Cs4Ba3Bi(CO3)4SeF3 (space group Pmm2), (100) surface
functional: r2SCAN+rVV10
surface formation energy: 0.30 J m⁻²

orthorhombic Ba2Ga6O11 (space group Pnnm, no. 58)
functional: PBE0
remark: without LO-TO splitting
top zone-centre optical mode: 814 1/cm